Calculated properties

Ir$_5$Sr$_6$O$_{15}$ (space group R32, rhombohedral) / r²SCAN / effective density of states for holes at T = 300 K 6.7e+20 cm⁻³ / VB1–VB2 splitting in the spin channel of the VBM 0.15 eV / absolute VBM↑–VBM↓ separation 0.02 eV
Al$_{0.75}$In$_{0.25}$N/GaN grown on GaN(0001) / HSE06 + SOC / calculated energy gap of Al0.75In0.25N 3.57 eV / calculated energy gap of GaN 3.22 eV
Li$_2$Mg$_2$S$_3$O$_{12}$ (space group Pbcn, orthorhombic), F-for-O substitution, 8d: 0.06, 0.45, 0.64 / r2SCAN with HSE06 band edges / acceptor ionization energy (0/1-) 3.88 eV / (0/1-) charge transition level below the CBM 3.89 eV
P63/mmc Ti2InN(0001) on Pnma Sr2Sn(001) / r2SCAN+rVV10 (remark: this method failed a lab check: work of separation) / interfacial work of separation 1.88 J m⁻²
rubidium magnesium chloride (space group Pm$\bar{3}$m, cubic) / HSE / calculated band gap 5.83 eV
AlZn$_2$Mg (space group P4/mmm, tetragonal) / r²SCAN / C$_{abs}$/V of a small sphere in water (400–700 nm) 5.1 μm²/μm³ / C$_{abs}$/V of a small sphere in water (700–1350 nm) 1.5 μm²/μm³
Ga$_2$CuPd$_4$Y (space group R$\bar{3}$m, rhombohedral) / r²SCAN / cell volume per atom 16.2 Å3/atom
Co$_2$NiBaF$_8$ (space group P$\bar{1}$, triclinic) / r2SCAN+U / Neel temperature 28 K / magnetic transition temperature (MFA) 55 K / Θ$_{CW}$ -35 K / bandwidth of spin-wave excitations 18 meV / maximum magnon velocity 1.3 km s⁻¹ / smallest spin wave velocity 0.49 km s⁻¹